First-principles data

When a silicon-on-aluminum substitution in non-crystalline AlN (atomic ratio Al:N = 50:50) is calculated with DFT-HSE06 (remark: this method missed its lab check in oxides; a learned potential made the glass; only 3 of 6 sites gave a value), the standard deviation over sites of the vertical level above valence band (charge -1 to 0) is 0.35 eV.
We ran DFT-PBEsol on S2 Zr5 (001) (C2/c) (12.7-Å-thick slab) and found that its surface energy is 1.77 J/m².
When rhombohedral Gd2Fe17 is calculated with DFT-r2SCAN, the states at the Fermi level per eV per atom of its element (Gd 5d) is 0.29, the states at the Fermi level per eV per atom of its element (Gd 4f) is 0.012 and the states at the Fermi level per eV per atom of its element (Fe 3d) is 0.39.
We ran DFT-HSE06 on Al1 Ga3 N3 P1 (P3m1) and found that its lowest optical phonon at the zone centre (negative if imaginary) is 86.92 cm⁻¹.
When Cs2 Fe1 S4 Ti1 (Fddd) is calculated with r2SCAN+rVV10, the field gradient Vzz (Cs) is 4.04 ×10²¹ V/m², the field gradient's asymmetry (Cs) is 0.97, the quadrupole coupling size (Cs) is 0.335 MHz, the highest NQR line (Cs) is 0.064 MHz, the field gradient Vzz (Fe) is -15.6 ×10²¹ V/m² and the field gradient's asymmetry (Fe) is 0.16.
When the amorphous ZrO2/crystalline TiW interface, interfacial oxygen 7 nm⁻² is calculated with r2SCAN with HSE06 band edges (remark: a learned potential made the glass; doubtful), the hole barrier is 3.832 eV.
When Mg5Zn2 (C2/c) is calculated with DFT-r2SCAN, the permittivity at 633 nm (ε1) is -29 and the permittivity at 633 nm (ε2) is 20.
When Bi1 O6 Rh3 (Cmmm) (at a temperature of 300 K) is calculated with DFT-r2SCAN (remark: metallic, and in good metals electrons carry most of the heat; the lattice part leaves out scattering by electrons, so may be too high), the lattice thermal conductivity is 19 W/(m K), the isotopically pure lattice thermal conductivity is 19 W/(m K), the lattice thermal conductivity in 100 nm grains is 9.1 W/(m K), the lattice thermal diffusivity is 7.1 mm²/s, the isochoric heat capacity is 2.66 MJ/(m³ K) and the heat capacity weighted anharmonic linewidth percent of frequency is 1.1.
We ran SevenNet-l3i5 (machine-learned potential) on Cd7 Pt1 (Fm-3m) and found that its shear modulus (Hill average) is 6.39 GPa, its Young's modulus (Hill average) is 18.64 GPa, its elastic constant C11 is 88.62 GPa, its elastic constant C12 is 69.71 GPa, its elastic constant C44 is 4.89 GPa and its Poisson's ratio (Hill average) is 0.459.
When SbTeI (antimony telluroiodide) (C2/m) is calculated with r2SCAN + SOC (remark: The undoped crystal's own electrons and holes change the coefficient by 10 μV/K or more up to 10¹⁹ per cm³ at 900 K, and the second set's often at heavier doping and lower temperature too. Those values hang on the gap, and on giving electrons and holes the same relaxation time. r2SCAN usually makes a gap too narrow. HSE06 gives these bands a gap of 1.04 eV), the undoped conductivity over relaxation time (600 K) is 0.0027 ×10¹⁸ per Ω m s and the undoped conductivity over relaxation time (900 K) is 0.065 ×10¹⁸ per Ω m s.
When a neutral selenium interstitial in Pb3 S1 Se2 (C2/c) (relative to the pure elements, supercell of 36 atoms) is calculated with DFT-PBEsol, the formation energy is 1.59 eV.
When the Pt2Si (112)–Ni (111) interface is calculated with r2SCAN+rVV10, the spacing is 2.02 Å.
When Ba1 La1 Nb1 O6 Sr1 (P222) is calculated with r2SCAN shifted to the HSE06 gap, the refractive index at long wavelengths is 2.04, the electronic permittivity is 4.14, the refractive index at 589 nm is 2.08, the birefringence at long wavelengths is 0.006, the birefringence at 589 nm is 0.006 and the Abbe number is 30.
We ran r2SCAN + SOC on valence-band holes in Rb2S2 (rubidium disulfide) (P-62m) and found that its Seebeck coefficient at 600 K (doping 1e+18 per cm³) is 822 μV/K, its Seebeck coefficient at 600 K (doping 1e+19 per cm³) is 624 μV/K, its Seebeck coefficient at 600 K (doping 1e+20 per cm³) is 426 μV/K and its Seebeck coefficient at 600 K (doping 1e+21 per cm³) is 231 μV/K.
When Cr2 Fe1 Fr1 O8 (P-3) is calculated with DFT-HSE06, the calculated band gap is 3.25 eV.
When Cu1 In1 Pd1 Pt1 (I-4m2) is calculated with DFT-r2SCAN, the field gradient Vzz (Pd) is 6.36 ×10²¹ V/m², the field gradient's asymmetry (Pd) is 0.00, the quadrupole coupling size (Pd) is 101 MHz, the highest NQR line (Pd) is 30.4 MHz, the field gradient Vzz (Cu) is -2.11 ×10²¹ V/m² and the field gradient's asymmetry (Cu) is 0.00.